When In2Te2Se (Cc) is calculated with strained cells' stresses (r2SCAN+rVV10), the input longitudinal modulus for the AMSET calculation is 41 GPa. When CuCaSF (P4/nmm) (temperature: 300, bands: hse06, carriers: electrons, doping: 19) is calculated with strained cells' stresses (r2SCAN), the input longitudinal modulus for the AMSET calculation is 136 GPa. When BiNaTeSe (R3m) (temperature: 300, bands: hse06, carriers: holes, doping: 19) is calculated with strained cells' stresses (r2SCAN+rVV10), the input longitudinal modulus for the AMSET calculation is 64 GPa. We ran strained cells' stresses (r2SCAN) on Sc2TeSe2 (Immm) and found that its input longitudinal modulus for the AMSET calculation is 88 GPa. When CdI2-type SnSe2 (temperature: 600, bands: hse06, carriers: electrons, doping: 19) is calculated with strained cells' stresses (r2SCAN+rVV10), the input longitudinal modulus for the AMSET calculation is 59 GPa. We ran strained cells' stresses (r2SCAN+rVV10) on SnCuLa3Se7 (P63) and found that its input longitudinal modulus for the AMSET calculation is 91 GPa. We ran strained cells' stresses (r2SCAN) on Cd2K3SbO6 (C2/m) (temperature: 300, bands: hse06, carriers: electrons, doping: 19) and found that its input longitudinal modulus for the AMSET calculation is 148 GPa. When CdSiP2 (I-42d) is calculated with strained cells' stresses (r2SCAN+rVV10), the input longitudinal modulus for the AMSET calculation is 142 GPa. When TaLiI6 (R-3) (temperature: 900, bands: hse06, carriers: holes, doping: 19) is calculated with strained cells' stresses (r2SCAN+rVV10), the input longitudinal modulus for the AMSET calculation is 35 GPa. When BiSbTeSe2 (R3m) is calculated with strained cells' stresses (r2SCAN+rVV10), the input longitudinal modulus for the AMSET calculation is 61 GPa. We ran strained cells' stresses (r2SCAN+rVV10) on Ga2Te5 (I4/m) (temperature: 600, bands: hse06, carriers: holes, doping: 19) and found that its input longitudinal modulus for the AMSET calculation is 52 GPa. When CdSb2 (I4122) (temperature: 600, bands: hse06, carriers: electrons, doping: 19) is calculated with strained cells' stresses (r2SCAN+rVV10), the input longitudinal modulus for the AMSET calculation is 57 GPa. We ran strained cells' stresses (r2SCAN+rVV10) on Al2SbP (I-42d) and found that its input longitudinal modulus for the AMSET calculation is 127 GPa.